Computed values

- monoclinic Ba$_{16}$Se$_{32}$ThTi$_7$ (Cm): HSEsol unit-cell volume (Z = 2) 3492 Å³
- trigonal LuS$_2$Tl (P$\bar{3}$m1): HSE06 unit-cell volume (4 atoms) 102.7 Å³
- rutile iridium dioxide: rev-vdW-DF2 unit-cell volume 64.38 Å³, number of atoms in the cell 6
- triclinic Cs$_4$Fe$_3$O$_{12}$ (P$\bar{1}$): r²SCAN+U unit-cell volume 378.5 Å³, number of atoms in the cell 19
- tetragonal Cr$_2$Fe$_5$Ni (I4/mmm): PET-OMat-S (machine-learned potential) unit-cell volume (16 atoms) 178.2 Å³
- tetragonal CTi$_4$ (I4$_1$/amd): PET-OMat-S (machine-learned potential) unit-cell volume 288.6 Å³, number of atoms in the cell 20, volume per atom 14.43 Å³
- trigonal Be$_7$HgS$_6$Se$_2$ (P3m1): r²SCAN-L unit-cell volume 260.5 Å³, number of atoms in the cell 16, volume per atom 16.28 Å³
- tetragonal Co$_2$Fe$_4$MnPd (I4/mmm): r2SCAN unit-cell volume (Z = 2) 197.6 Å³, volume per atom 12.35 Å³
- orthorhombic AgCu$_3$Ti$_4$ (Amm2): PET-MAD-S 1.6 (machine-learned potential) unit-cell volume 237.5 Å³, number of atoms in the cell 16
- hexagonal arsenic(III) oxide (As$_2$O$_3$) (P6$_3$mc): PBEsol unit-cell volume (20 atoms) 239.8 Å³
- orthorhombic NiSiV (Pnma): PET-OMat-S (machine-learned potential) unit-cell volume 146.5 Å³, number of formula units Z 4, volume per atom 12.21 Å³
- hexagonal C$_3$Ca$_3$CoN$_3$ (P6$_3$/m): r2SCAN unit-cell volume (Z = 2) 303.6 Å³
- orthorhombic Bi$_2$Ga$_4$O$_9$ (Pbam): HSEsol unit-cell volume 381.3 Å³, number of atoms in the cell 30, volume per atom 12.71 Å³
- KBiNb2O6 (P4mm): HSE06 unit-cell volume 133.0 Å³, number of formula units Z 1
- tetragonal Se$_5$TaV (I4mm): CHGNet 0.3.0 (machine-learned potential) unit-cell volume (Z = 2) 551.8 Å³, volume per atom 39.41 Å³
- rhombohedral Cd$_2$GeO$_6$Si (R3): MACE-MPA-0 (machine-learned potential) unit-cell volume (hexagonal axes) 338.1 Å³, number of atoms in the cell 30, volume per atom 11.27 Å³